AgIn₂AsS₂ [No. 119]
functional: HSE06 with independent particles, at long wavelengths
long-wave birefringence by independent particles on HSE06's bands: 0.014
long-wave refractive index by independent particles on HSE06's bands: 2.64